Li3LuAs2 (No. 164); DFT-r2SCAN; EFG tensor eigenvalue Vzz for Lu: -2.45 ×10²¹ V/m²; EFG asymmetry (Lu): 0.00; absolute value of the nuclear quadrupole coupling constant of lutetium: 207 MHz; highest-frequency Lu NQR line: 44.3 MHz; EFG tensor eigenvalue Vzz for As: 0.57 ×10²¹ V/m²; EFG asymmetry (As): 0.00